First-principles data

Ba4SiCl4 [C2/m] / r²SCAN / formation energy -2.1 eV/atom
Zr7NbNi [Fmm2] / PET-OMat-S (machine-learned potential) (remark: doubtful: it relaxed to a cell whose proportions differ from the given one's by over 8%) / formation energy 0.0 eV/atom
Ni4Ir3 [I4/mmm] / r²SCAN / formation energy 0.1 eV/atom
KLiTlSb [R3m] / r2SCAN-L / formation energy -0.5 eV/atom
Ag2Be2F7 [C2/m] / r²SCAN / formation energy -2.5 eV/atom
V2MnGa [Immm] / r²SCAN / formation energy -0.3 eV/atom
Ca2YMg3 [P4/mmm] / r²SCAN / formation energy -0.1 eV/atom
VTe2 (vanadium(IV) telluride) [P6_3mc] / SevenNet-l3i5 (machine-learned potential) (remark: doubtful: it includes the strain energy of another functional's geometry) / formation energy -0.3 eV/atom
KLuTe2 [R-3m] / r2SCAN+rVV10 / formation energy -1.6 eV/atom
CaNi2Al9 [P6/mmm] / r²SCAN / formation energy -0.4 eV/atom
Tl3ZrSb3S8 [R-3m] / r2SCAN+rVV10 / formation energy -0.7 eV/atom
Mg4InPSe4 [Pmn2_1] / r2SCAN+rVV10 / formation energy -1.2 eV/atom
PuAl [P4/mmm] / TM (remark: doubtful: it includes the strain energy of another functional's geometry) / formation energy -0.4 eV/atom
Cs3Au2F [Cmcm] / r²SCAN / formation energy -1.1 eV/atom
MoTe [R-3m] / r2SCAN+rVV10 / formation energy 0.3 eV/atom
MgSiSb2 [Cm] / optB88-vdW (remark: doubtful: it includes the strain energy of another functional's geometry) / formation energy 0.0 eV/atom
PrRhI [P-3m1] / r2SCAN+rVV10 / formation energy -1.1 eV/atom
Sn4Cd4SeSTe6 [P-1] / PET-MAD-S 1.6 (machine-learned potential) / formation energy -0.4 eV/atom
Pd3Zn5 [Fmmm] / r²SCAN / formation energy -0.5 eV/atom
Ru2Ni2Ge3Si [Pm] / GGA-PBEsol / formation energy -0.4 eV/atom
ZrNiGe [P-62m] / MACE-MPA-0 (machine-learned potential) / formation energy -0.7 eV/atom
YCrNbO6 [Pna2_1] / r2SCAN+U / formation energy -3.0 eV/atom
La6CoRu2 [P2_1/c] / r²SCAN / formation energy -0.2 eV/atom
Y2Co15Al2 [R-3m] / r²SCAN / formation energy -0.1 eV/atom